DFT results

Q: What does r2SCAN meta-GGA give for CaScPuO6 (space group P-31c)?
A: The V/N is 14.0 A^3/atom.

Task: estimate the r2SCAN meta-GGA result for CaMg3Si4O12 (space group C2) (at 300 K).
Answer: a-axis phonon thermal conductivity κ_ph 4.9 W/(m·K), b-direction phonon thermal conductivity k_ph 4.1 W/(m·K) and κ_ph ∥ c 8.3 W/(m·K)

Q: What does r²SCAN+U give for Mn1 Ni1 O6 Te1 (space group P42nm)?
A: The electron effective mass in the ab plane is 0.49 m0 and the c-axis electron effective mass is 2.7 m0.

Task: estimate the TM result for the rhodium germanide Rh7Ge (space group Pmm2).
Answer: electronic density of states near the Fermi level (within about 0.4 eV) 1.300 states/eV per atom

Task: estimate the r²SCAN + spin-orbit coupling result for Ta3V3Sn2 (space group R32).
Answer: magneto-crystalline anisotropy energy density K_MCA 0.16 MJ/m³ and E_MAE 0.046 meV per magnetic atom

Task: estimate the r²SCAN+U result for MnGaTeO6 (space group C2/c).
Answer: average on-site IFC (Mn) 230 N/m, average on-site IFC (Ga) 295 N/m, average on-site IFC (Te) 728 N/m and average on-site IFC (O) 240 N/m

Task: estimate the r2SCAN meta-GGA result for H1 I1 S1 Sr1 (space group P63mc) (on the lattice of SrHSBr).
Answer: wavenumber of the lowest-lying optical phonon at the Brillouin zone centre (negative if imaginary) 39.62 cm⁻¹

Task: estimate the r²SCAN+rVV10 result for Fm-3m Cu(100) covered by P-3m1 SiTe2(10-10), lattice match 4.
Answer: W_sep 1.44 J m-2, shortest distance across the interface 2.40 Å and contact potential across the interface 0.00404 eV

Task: estimate the r²SCAN+rVV10 result for a (001)-oriented surface of FeOCl-type TiNBr.
Answer: surface ionization potential (IP) 6.57 eV

Task: estimate the r²SCAN+U result for the zinc manganese oxide ZnMn2O6 (space group P-31m).
Answer: calculated width of the forbidden gap in the insulating spin sub-band 3.09 eV

Q: What does r2SCAN meta-GGA give for Mn2RhN (space group R3m)?
A: The optical absorption per unit volume of a small spherical particle in water between 400 and 700 nm is 16 μm²/μm³ and the optical absorption per unit volume of a small spherical particle in water between 700 and 1350 nm is 4.5 μm²/μm³.

Q: What does r2SCAN meta-GGA give for a (001)-oriented surface of B1 Na3 S3 (space group C2/c) (terminated by a half layer of Na over BS3)?
A: The surface energy is 0.36 J m-2.

Task: estimate the r2SCAN meta-GGA result for the strontium gold gallium silicide Sr2Au3Ga4Si2 (space group Cmmm).
Answer: modulus of elasticity in shear 32.6 GPa, Young's modulus 85.7 GPa, transverse contraction ratio 0.31, mass per unit volume 7.92 g/cm3, incompressibility K 75.5 GPa and universal elastic anisotropy index 0.27

Q: What does GGA-PBEsol give for a (110)-oriented surface of ordered Hf0.25Zr0.5Ti0.25N (space group P4mm) (11.2 Å film)?
A: The surface energy is 1.54 J m-2.

Task: estimate the r²SCAN+U result for Mn1 O8 Pb1 S2 (space group P43212).
Answer: 11 component of the elastic stiffness tensor in Voigt notation 125 GPa, 12 component of the elastic stiffness tensor in Voigt notation 53.3 GPa, 13 component of the elastic stiffness tensor in Voigt notation 35.8 GPa, 33 component of the elastic stiffness tensor in Voigt notation 146 GPa, 44 component of the elastic stiffness tensor in Voigt notation 19.6 GPa and 66 component of the elastic stiffness tensor in Voigt notation 29.5 GPa

Task: estimate the GGA-PBEsol result for ordered AgAl0.5In0.5O2 (space group P2/m) (remark: doubtful).
Answer: ε(0) 10.2

Task: estimate the r2SCAN meta-GGA result for I1 K2 Lu1 O6 (space group Fm-3m).
Answer: closest I–O contact distance 1.88 Å, closest Lu–O contact distance 2.19 Å and closest K–O contact distance 2.88 Å

Q: What does GGA-PBEsol give for MoIr3Ni2 (space group C2/m)?
A: The mass per unit volume is 16.61 g/cm3, the ⟨d_NN⟩ is 2.598 Å, the unit-cell edge length a is 8.685 Å, the cell parameter along the b axis is 2.692 Å, the lattice parameter c is 7.452 Å and the conventional-cell β is 114.9 °.

Task: estimate the r²SCAN+rVV10 result for an excess electron self-trapped as a small polaron in C10H10Na2O8S2 (space group P21/c) (remark: the carrier may be free).
Answer: stabilisation energy of the self-trapped state 0.31 eV, energy level below the conduction band minimum 0.74 eV and distortion energy E_dist 0.43 eV

Task: estimate the HSE06 hybrid DFT result for a complex of the tin vacancy and the tin vacancy in tetragonal SnO (remark: v_Sn–v_Sn(-4) may not be converged).
Answer: complex binding energy (energy cost of separating the pair) for V_Sn^-2 + V_Sn^-2 -> (V_Sn–V_Sn)^-4 -0.45 eV

Q: What does r²SCAN+rVV10 give for Imm2 Cu2SnTe3(010) on Pmc21 AlInN2(100) [wurtzite (11-20)] (remark: this method failed a lab check: work of separation)?
A: The W_sep is 0.98 J m-2.

Task: estimate the r2SCAN meta-GGA result for intermetallic BaMg2 (space group Fd-3m).
Answer: density of states at the Fermi level 1.25 per eV per atom

Task: estimate the r²SCAN+rVV10 result for At1 Br2 Na1 (space group R-3m).
Answer: closest At–Br contact distance 2.79 Å and closest Na–Br contact distance 2.95 Å

Q: What does WC give for SrAu2Zn2 (space group Cmme)?
A: The electronic density of states near the Fermi level (within about 0.4 eV) is 0.415 states/eV per atom.

Q: What does r2SCAN meta-GGA give for Mg5Ga (space group Amm2)?
A: The compression modulus is 43 GPa.

Q: What does r2SCAN meta-GGA give for intermetallic CaNi4Zn (space group F-43m)?
A: The interband contribution to ε_2 at 3 eV is 8.0 and the interband contribution to ε_2 at 5 eV is 5.7.

Task: estimate the r2SCAN meta-GGA result for the magnesium platinum germanide MgPt7Ge2 (space group I4/mmm).
Answer: spectral width of the hyperbolic regime 0.00 eV and average imaginary part of the interband relative permittivity (800–2500 nm) 50

Task: estimate the HSE06 hybrid DFT result for Nb3 Sb2 Te5 (space group I-43m).
Answer: electronic dielectric constant 20.2, refractive index 4.49, birefringence Δn 0.000, normal-incidence reflectance below the band gap 0.404 and electronic polarizability volume 49.9 Å³ per formula unit

Task: estimate the r²SCAN+rVV10 result for Fm-3m Na2O(110) covered by Fm-3m CaS(100), lattice match 2.
Answer: W_sep 0.558 J m-2, shortest distance across the interface 2.32 Å and interfacial dipole energy 1.19 eV

Task: estimate the r2SCAN meta-GGA result for the platinum gallium sulfide Pt3Ga2S2 (space group R-3m).
Answer: principal component of the electric field gradient at the sulfur site 1.16 ×10²¹ V/m², η_Q(S) 0.00, magnitude of the S quadrupole coupling constant 1.95 MHz and highest ν_NQR(S) 0.973 MHz

Task: estimate the r2SCAN meta-GGA result for Cu1 S1 Se1 Y1 (space group P3m1).
Answer: modulus of elasticity in shear 32.6 GPa, Young's modulus 85.3 GPa, transverse contraction ratio 0.31, mass per unit volume 5.01 g/cm3, incompressibility K 74.0 GPa and universal elastic anisotropy index 0.67

Q: What does r²SCAN with HSE06 band edges give for TiGe2 on Ge(001)?
A: The Φ_Bn is 0.61 eV and the Φ_Bp is 0.04 eV.